First-principles data

crystal	symmetry	method	remark	result
α-GaO$_4$P	-	CHGNet 0.3.0 (machine-learned potential)	-	unit-cell volume (18 atoms) 250.0 Å³
Al$_5$As$_4$P	R3m, rhombohedral	DFT (PBE)	-	unit-cell volume (hexagonal axes) 689.4 Å³; number of formula units Z 3
Br$_5$InSTi	P$\bar{1}$, triclinic	r2SCAN+rVV10	-	unit-cell volume 455.4 Å³; number of formula units Z 2; volume per atom 28.46 Å³
C15 HfV2	Fd-3m	r2SCAN meta-GGA	-	unit-cell volume (Z = 8) 386.9 Å³; volume per atom 16.12 Å³
Pt	Fm-3m	SCAN	-	unit-cell volume 59.74 Å³; number of atoms in the cell 4; volume per atom 14.94 Å³
tungsten phosphide (WP$_2$)	P6$_3$/mmc, hexagonal	PET-OMAD-S (machine-learned potential)	-	unit-cell volume 97.15 Å³; number of formula units Z 2; volume per atom 16.19 Å³
AtCl$_2$Li$_3$	Imm2, orthorhombic	DFT (PBEsol)	-	unit-cell volume (Z = 2) 291.2 Å³; volume per atom 24.26 Å³
zinc tin antimonide (ZnSn$_2$Sb$_2$)	C2/m, monoclinic	r2SCAN+rVV10	-	unit-cell volume 638.8 Å³; number of atoms in the cell 20
intermetallic Mg$_2$HfPd$_3$	Cmmm, orthorhombic	r2SCAN meta-GGA	-	unit-cell volume (12 atoms) 201.4 Å³
Ca2PdNiZn	Imm2	PET-MAD-S 1.6 (machine-learned potential)	-	unit-cell volume 199.9 Å³; number of atoms in the cell 10
W2NbGeSi5	I4mm	DFT (PBE)	-	unit-cell volume 258.7 Å³; number of formula units Z 2; volume per atom 14.37 Å³
ordered Ta$_{0.5}$Nb$_{0.5}$C	P$\bar{6}$, hexagonal	DFT-LDA	-	unit-cell volume 141.3 Å³; number of atoms in the cell 12
As$_2$GaIn$_4$P$_3$	R3m, rhombohedral	PET-MAD-S 1.6 (machine-learned potential)	-	unit-cell volume (hexagonal axes) 770.6 Å³; number of formula units Z 3
CsCdInBr6	P312	r2SCAN+rVV10	-	unit-cell volume (Z = 1) 344.4 Å³; volume per atom 38.27 Å³
gallium aluminum sulfide (GaAl$_3$S$_6$)	P1, triclinic	r2SCAN meta-GGA	-	unit-cell volume 219.2 Å³; number of formula units Z 1
lead zirconium titanium oxide (Pb$_2$ZrTiO$_6$)	Pmm2, orthorhombic	MACE-MPA-0 (machine-learned potential)	-	unit-cell volume 147.3 Å³; number of atoms in the cell 10
YIn4N5	I4/m	PET-OMAD-S+D3(BJ) (machine-learned potential)	-	unit-cell volume 252.7 Å³; number of atoms in the cell 20
Mg2ReB6	P6/mmm	DFT (PBEsol)	-	unit-cell volume (Z = 1) 81.53 Å³
cubic PSn	-	SevenNet-0 (machine-learned potential)	-	unit-cell volume 174.8 Å³; number of atoms in the cell 8
Br$_3$CaCd$_2$Sb	P4/mmm, tetragonal	DFT-LDA	-	unit-cell volume (Z = 1) 196.2 Å³
wurtzite GaN	-	MACE-MPA-0 (machine-learned potential)	-	unit-cell volume 46.70 Å³; number of atoms in the cell 4
pyrochlore Ge$_2$Lu$_2$O$_7$	Fd$\bar{3}$m, cubic	HSE06 hybrid DFT	-	unit-cell volume 946.0 Å³; number of atoms in the cell 88
Li3Rh2In3	R3m	r2SCAN meta-GGA	-	unit-cell volume (hexagonal axes) 391.0 Å³; number of atoms in the cell 24; volume per atom 16.29 Å³
silver iridium oxide (Ag$_2$IrO$_4$)	P2/m, monoclinic	r2SCAN meta-GGA	-	unit-cell volume 117.8 Å³; number of formula units Z 1; volume per atom 16.83 Å³
rock-salt NV	-	DFT (PBE)	-	unit-cell volume (Z = 4) 69.72 Å³
BrF$_6$NO$_2$	R$\bar{3}$, rhombohedral	r2SCAN+D4	-	unit-cell volume (hexagonal axes, 30 atoms) 399.9 Å³
V5W7Os4	P2	r2SCAN meta-GGA	-	unit-cell volume (16 atoms) 235.2 Å³
potassium cadmium oxide (K$_6$Cd$_3$O)	C2/m, monoclinic	DFT-LDA	-	unit-cell volume 688.5 Å³; number of formula units Z 2
lithium barium nitride (LiBaN)	Pnma, orthorhombic	r2SCAN meta-GGA	-	unit-cell volume (Z = 4) 222.7 Å³
Fe	Fm$\bar{3}$m, cubic	r2SCAN meta-GGA	doubtful	unit-cell volume 39.67 Å³; number of atoms in the cell 4
magnesium hafnium nitride (MgHfN$_2$)	R$\bar{3}$m, rhombohedral	TM	-	unit-cell volume (hexagonal axes) 132.9 Å³; number of formula units Z 3
Ba3CaO4	Pm-3m	rSCAN	-	unit-cell volume 157.4 Å³; number of formula units Z 1